First-principles data

MoLa<sub>2</sub>O<sub>5</sub> (P4/m, #83) by r2SCAN+U → shortest Mo–O bond length 1.87 Å, shortest La–O bond length 2.37 Å
K3La2YSe6 (C2/m) by r2SCAN+rVV10 → shortest Y–Se bond length 2.90 Å, shortest La–Se bond length 3.01 Å, shortest K–Se bond length 3.28 Å